Calculated properties

compound; symmetry; method; result
Ba₂O₆SeZn; R3̄m, no. 166; hybrid DFT (HSE06); "unit cell volume (hexagonal axes, Z = 6) 790.9 Å³; volume per atom 13.18 Å³"
lanthanum(III) selenide; R3̄c, no. 167; DFT (PBEsol); unit cell volume (hexagonal axes, 30 atoms) 970.6 Å³